[DFT (r2SCAN)] Mn3FeZn2Al2 (space group Fmmm) (remark: another spin order may be lower): M_tot per f.u. = 11.39 μ_B
[DFT (r2SCAN)] Y3Ru (space group Pnma): magnetic moment = 0.00 μB per formula unit
[DFT (PBEsol)] cubic potassium hexabromorhenate (remark: not the ground state): total magnetic moment per formula unit = 3.00 μB
[DFT (r2SCAN)] BaGaSnH (space group P-3m1, no. 164): magnetic moment = 0.00 μB/formula unit
[hybrid DFT (HSE06)] lead(II) arsenate (space group P2_1/c, no. 14): total magnetic moment = 0.00 μB/formula unit
[DFT (r2SCAN)] Zr3VFe4 (space group P4/mmm, no. 123): magnetic moment per formula unit = 3.08 μB
[r2SCAN+rVV10] CaO2 (space group I41/acd): magnetic moment = 0.00 μB per formula unit
[hybrid DFT (HSE06)] Ag3AsSe4 (space group Pmn2_1, no. 31): total spin moment = 0.00 μB/formula unit
[r2SCAN+rVV10] lead(II) oxide (space group Pmn2_1, no. 31): magnetic moment = 0.00 μB per formula unit
[DFT (r2SCAN)] Nd2TiO5 (space group Pnma, no. 62) (remark: 4f moments left out): total magnetic moment per formula unit = 0.00 μB
[r2SCAN+rVV10] LiScZr2S6 (space group P-31m, no. 162): magnetic moment = 0.00 μB per formula unit
[DFT (r2SCAN)] Sc3Ag3ReSe8 (space group R-3m, no. 166) (remark: another spin order may be lower): magnetic moment = 3.0 μB per formula unit
[r2SCAN+U+rVV10] FeThBr6 (space group P1) (remark: the magnetic order is undecided): magnetic moment per formula unit = 0.00 μB
[DFT (r2SCAN)] NiFe (space group R-3m, no. 166): magnetic moment = 3.53 μB/formula unit
[hybrid DFT (HSE06)] CuHg2GaS4 (space group I-42m, no. 121): total spin moment = 0.00 μB/formula unit
[LDA (VWN)] MnAu5Al (space group P4/mmm, no. 123): magnetic moment per formula unit = 0.00 μB
[DFT (PBEsol)] Ba6Mo3O14 (space group P3) (remark: other calculations of this phase find no net moment): net magnetic moment = 1.99 μB per formula unit
[r2SCANh] Sc3InNb4(PO4)8(SO4)4 (space group P1, no. 1): magnetic moment per formula unit = 0.00 μB
[DFT (r2SCAN)] Ga2ZrSe2S2 (space group R3m, no. 160): total magnetic moment per formula unit = 0.00 μB
[r2SCAN+U] CaLa3Fe4O12 (space group Pm, no. 6): total spin moment = 0.00 μB per formula unit
[DFT (LDA)] VNbS4 (space group P-6m2, no. 187) (remark: doubtful; another spin order may be lower): net magnetic moment = 0.53 μB per formula unit
[r2SCAN+rVV10] cobalt fluoride (space group Pbcn, no. 60): net magnetic moment = 0.00 μB per formula unit
[HSE06+D3] CaCd3(OH)S3Cl (space group Pmc2_1, no. 26): magnetic moment per formula unit = 0.00 μB
[HSEsol] Cs2KMoBr4F2 (space group I4/mmm, no. 139) (remark: another spin order may be lower): magnetic moment per formula unit = 3.0 μB